Simulation summary

| Formula | Space group | Case | Functional | Remark | Result |
|---|---|---|---|---|---|
| monoclinic Fe2Ir3RhPt3 | Cm | - | TM | not the ground state | density of states N(E) averaged over approximately E_F ± 0.4 eV 1.061 states/eV per atom; spin polarisation near the Fermi level 2.84 %; maximum spin magnetic moment on a single atom 2.896 Bohr magnetons |
| orthorhombic Si7C5Ge2 | Imm2 | neutral Si vacancy (V_Si) (site 3 of 4), 28-atom cell | DFT (LDA) | - | density of states N(E) averaged over approximately E_F ± 0.4 eV 0.147 states/eV per atom |
| tetragonal Zr2PdSi2 | P4/mbm | - | HISS | - | density of states N(E) averaged over approximately E_F ± 0.4 eV 0.268 states/eV per atom |
| trigonal ZrNbC | P-3m1 | at 10 GPa | MN12-SX | - | density of states N(E) averaged over approximately E_F ± 0.4 eV 0.426 states/eV per atom |
| CaAl2Ge2 | C2/m | - | hybrid DFT (HSE06) | - | density of states N(E) averaged over approximately E_F ± 0.4 eV 0.060 states/eV per atom |
| hexagonal Zr2Pt2GaAl | P-6m2 | neutral antisite Ga on the Zr sublattice (Ga_Zr), 36-atom cell | DFT-PBEsol | - | density of states N(E) averaged over approximately E_F ± 0.4 eV 0.614 states/eV per atom |
| Sc2Zn2Sn | P4/mbm | neutral Sc-on-Zn antisite, 30-atom cell | DFT (LDA) | - | density of states N(E) averaged over approximately E_F ± 0.4 eV 0.628 states/eV per atom |
| rhombohedral Ca3Ni8In | R3m | at 15 GPa | DFT (r2SCAN) | - | density of states N(E) averaged over approximately E_F ± 0.4 eV 0.688 states/eV per atom |